First-principles data

Sr2FeAlO6 (Fm-3m) by r²SCAN+U => λ_dip (reflectance) 570 nm, reflectance at the dip 32 %
In3SnSe4 (I4/mmm) by r²SCAN+rVV10 => λ_dip (reflectance) 590 nm, reflectance at the dip 29 %